{"compound": "tetragonal Zr8Pd3Cu", "space_group": "No. 123", "method": "r2SCAN", "real permittivity ε′ at 633 nm": -5.2, "absorptive part ε_2 of the complex permittivity for 633 nm light": 29}
{"compound": "triclinic arsenic(III) selenide", "space_group": "No. 2", "system": "Ge_As center, 2i site at (0.06, 0.13, 0.16), under the growth conditions most favorable for the defect", "method": "r2SCAN+rVV10 with HSE06 band edges", "remark": "further charges may be stable", "formation energy at the VBM for charge state +1 [eV]": 1.35, "formation energy at the VBM for charge state 0 [eV]": 0.95, "formation energy at the VBM for charge state -1 [eV]": 1.53}
{"compound": "black zinc diphosphide", "system": "Si_P center, 4e site at (0.08, 0.74, 0.89), most favorable growth conditions for the defect", "method": "r2SCAN with HSE06 band edges", "formation energy at the VBM for charge state 0 [eV]": 1.28, "formation energy at the VBM for charge state -1 [eV]": 2.21}
{"compound": "Cu2MgIn2S5", "space_group": "Cm", "method": "r2SCAN", "maximum longitudinal piezoelectric stress coefficient [C/m2]": 0.33, "longitudinal d_max [pC/N]": 4.8, "highest piezoelectric d constant for shear deformation [pC/N]": 10.0, "abs(d_h) [pC/N]": 0.2, "longitudinal piezoelectric g constant maximised over direction [mV m/N]": 51.2, "max. coupling kt² [%]": 1.0}
{"compound": "Sc8MgHf2", "space_group": "C2/m", "method": "r2SCAN", "per-atom electron population of the occupied Sc(3d) states": 1.9, "band center ε_3d − E_F of occupied Sc states [eV]": -0.96, "per-atom electron population of the occupied Hf(5d) states": 3.2, "band center ε_5d − E_F of occupied Hf states [eV]": -1.11}
{"compound": "orthorhombic Ca2PtIrN2", "space_group": "No. 47", "method": "r2SCAN", "formation energy from the elements [eV atom⁻¹]": -0.80}
{"compound": "YRh2Zn2", "space_group": "P4/mbm", "method": "r2SCAN", "remark": "metallic, and in good metals electrons carry most of the heat", "Pugh's ductility index (B/G)": 2.50, "v_l [km s⁻¹]": 4.95, "sound velocity v_T (shear mode) [km s⁻¹]": 2.53, "Debye velocity [km s⁻¹]": 2.83, "Debye temperature (Θ_D) [K]": 335, "minimum phonon thermal conductivity [W/m-K]": 0.88}
{"compound": "orthorhombic SrAg5Zn7", "space_group": "No. 44", "method": "r2SCAN", "perceptual lightness L*": 91, "a* value": 0.00, "CIE b*": 4, "C*_ab": 4}
{"compound": "TiV2C2", "space_group": "R-3m", "method": "r2SCAN", "Ti 3d partial density of states at the Fermi level per eV per Ti atom": 0.31, "V 3d partial density of states at the Fermi level per eV per V atom": 0.52, "C 2p partial density of states at the Fermi level per eV per C atom": 0.042}
{"compound": "tetragonal Ag4Zn7Al4SnTe16", "space_group": "No. 81", "method": "HSEsol", "computed electronic band gap E_g with SOC included [eV]": 0.55, "density ρ [g/cm³]": 5.51, "energy above the convex hull of competing phases [meV/atom]": 46}
{"compound": "rhombohedral Y8CP3Te4", "space_group": "No. 166", "method": "r2SCAN+rVV10", "Drude plasma frequency [eV]": 3.22, "r.m.s. Fermi speed [×10⁵ m/s]": 5.34, "ρ_0 × λ [×10⁻¹⁶ Ω m²]": 26.5, "min. plasma freq. [eV]": 2.23, "ω_p,max [eV]": 3.61, "figure of merit ρλ along the optimal transport axis [×10⁻¹⁶ Ω m²]": 21.1}
{"compound": "PdCu2Te6", "space_group": "P-31m", "system": "+1% biaxial strain in the (0001) plane", "method": "PBEsol", "D(E) averaged from about 0.2 eV below to about 0.2 eV above E_F [states/eV per atom]": 0.516, "E_strained − E_unstrained [meV/atom]": 1.479, "direction-averaged in-plane stress σ_ip (positive for tension) [GPa]": 1.078}
{"compound": "monoclinic cobalt ultraphosphate", "space_group": "No. 14", "method": "r2SCAN+U", "⟨q_Bader⟩(Co) [e]": 1.58, "⟨q_Bader⟩(P) [e]": 3.87, "⟨q_Bader⟩(O) [e]": -1.55}
{"compound": "orthorhombic Ni5Pd6Cu", "space_group": "No. 71", "method": "r2SCAN", "formation energy from the elements [eV atom⁻¹]": 0.02}
{"compound": "monoclinic CaYV2O6", "space_group": "No. 7", "method": "r2SCAN+U", "Pugh's ductility index (B/G)": 1.92, "v_l [km s⁻¹]": 8.08, "sound velocity v_T (shear mode) [km s⁻¹]": 4.48, "Debye velocity [km s⁻¹]": 4.99, "Debye temperature (Θ_D) [K]": 668, "minimum phonon thermal conductivity [W/m-K]": 1.9}
{"compound": "kesterite CZGSe", "method": "r2SCAN", "absolute value of the nuclear quadrupole coupling constant of germanium [MHz]": 0.359, "highest nuclear quadrupole resonance frequency of germanium [MHz]": 0.060, "EFG tensor eigenvalue V_zz for Se [×10²¹ V/m²]": 28.3, "EFG asymmetry parameter η at the Se site": 0.25}